First-principles data

Crystal	Symmetry	Case	Method	Remark	Surface formation energy [J/m^2]
rhombohedral CoO(OH)	#160	(0001) surface, without spin polarization	r2SCAN+rVV10	may be polar	1.1